First-principles data

DFT-HSE06 run on Ti2CdO5 (Cmcm, No. 63) finished: static dielectric constant = 9.8
r²SCAN shifted to the HSE06 gap run on GaInZn3O6 (R3m, No. 160) finished: refractive index at long wavelengths = 1.92, electronic permittivity = 3.69, refractive index at 589 nm = 1.98, birefringence at long wavelengths = 0.003, birefringence at 589 nm = 0.005, Abbe number = 17